Simulation summary

CaCu2Al9 (space group I4_1/amd, tetragonal); DFT (r2SCAN); bulk modulus B_0 85 GPa
ScTiCoNi (space group F-43m, cubic); DFT (r2SCAN); real permittivity ε′ at 633 nm 1.5; imaginary part of the dielectric function at 633 nm 18